Computed values

Calculations on barium iron indium oxide (Ba3Fe2InO8) in P-3m1 with r2SCAN + SOC yield a magnetic anisotropy constant of 0.23 MJ/m³ and a magnetic anisotropy energy of 0.16 meV per magnetic atom.
With r2SCAN + SOC, we obtain for rubidium manganese scandium telluride (RbMnScTe3) in Cmcm a magnetic anisotropy constant of 0.16 MJ/m³ and a magnetic anisotropy energy of 0.19 meV per magnetic atom.
Calculations on ScCo4In in P63mc with r2SCAN + SOC yield a magnetic anisotropy constant of 0.53 MJ/m³, a magnetic anisotropy energy of 0.069 meV per magnetic atom, a magnetic anisotropy field of 1.4 T, a magnetic hardness parameter of 0.88, a bound on the energy product of 169 kJ/m³ and a spin magnetisation of 0.92 T.
Calculations on W2CoIr9 intermetallic in P4/mmm with r2SCAN + SOC yield a magnetic anisotropy constant of 1.17 MJ/m³ and a magnetic anisotropy energy of 1.2 meV per magnetic atom.
With r2SCAN + SOC, we obtain for Co3Ir intermetallic in Pmm2 a magnetic anisotropy constant of 2.12 MJ/m³, a magnetic anisotropy energy of 0.21 meV per magnetic atom, a magnetic anisotropy field of 3.5 T, a magnetic hardness parameter of 1.08, a bound on the energy product of 451 kJ/m³ and a spin magnetisation of 1.51 T.
Calculations on CrBe12 intermetallic in I4/mmm with r2SCAN + SOC yield a magnetic anisotropy constant of 0.068 MJ/m³, a magnetic anisotropy field of 0.80 T, a magnetic hardness parameter of 1.37, a bound on the energy product of 9 kJ/m³ and a spin magnetisation of 0.21 T. In the lab, it shows a saturation moment per atom of 0.023 μB (Mn12Th type).
With r2SCAN + SOC, we obtain for FeNi intermetallic in C2/m a magnetic anisotropy constant of 0.29 MJ/m³, a magnetic anisotropy energy of 0.020 meV per magnetic atom, a magnetic anisotropy field of 0.39 T, a magnetic hardness parameter of 0.33, a bound on the energy product of 450 kJ/m³ and a spin magnetisation of 1.83 T. Measurements on FeNi (L1_0, P4/mmm) find a magnetic anisotropy constant of 1.3 MJ/m³ (uniaxial Ku, partially ordered, order parameter 0.4). Measurements on FeNi (Fm-3m) find a saturation magnetisation of 1.596 T (298 K).
With r2SCAN + SOC, we obtain for Fe5Rh3 intermetallic in Cmmm a magnetic anisotropy constant of 0.082 MJ/m³, a magnetic anisotropy energy of 0.011 meV per magnetic atom, a magnetic anisotropy field of 0.099 T, a magnetic hardness parameter of 0.15, a bound on the energy product of 155 kJ/m³ and a spin magnetisation of 2.08 T.
With r2SCAN + SOC, we obtain for MoCrRh2 in I4/mmm a magnetic anisotropy constant of 2.16 MJ/m³ and a magnetic anisotropy energy of 0.75 meV per magnetic atom.
With r2SCAN + SOC, we obtain for MoPd5Au2 in I4/mmm a magnetic anisotropy constant of 0.069 MJ/m³ and a magnetic anisotropy energy of 0.054 meV per magnetic atom.
With r2SCAN + SOC, we obtain for AcMnOTe2 in C2/m a magnetic anisotropy constant of 3.82 MJ/m³, a magnetic anisotropy energy of 2.9 meV per magnetic atom, a magnetic anisotropy field of 24 T, a magnetic hardness parameter of 5.52, a bound on the energy product of 31 kJ/m³ and a spin magnetisation of 0.40 T.
With r2SCAN + SOC, we obtain for rubidium lithium chromium chloride (Rb2LiCrCl6) in P-3m1 a magnetic anisotropy constant of 0.0030 MJ/m³ and a magnetic anisotropy energy of 0.0045 meV per magnetic atom.
With r2SCAN + SOC, we obtain for lanthanum iron aluminum oxide (La2FeAlO6) in R-3 a magnetic anisotropy constant of 0.035 MJ/m³ and a magnetic anisotropy energy of 0.026 meV per magnetic atom.
With r2SCAN + SOC, we obtain for MnPt9Cu2 intermetallic in P4/mmm a magnetic anisotropy constant of -1.68 MJ/m³ and a magnetic anisotropy energy of -1.8 meV per magnetic atom.
Calculations on YCrB4 in Pbam with r2SCAN + SOC yield a magnetic anisotropy constant of 0.015 MJ/m³ and a magnetic anisotropy energy of 0.0056 meV per magnetic atom.
Calculations on Cr2AsTe6 in P-31m with r2SCAN + SOC yield a magnetic anisotropy constant of 2.14 MJ/m³ and a magnetic anisotropy energy of 1.6 meV per magnetic atom.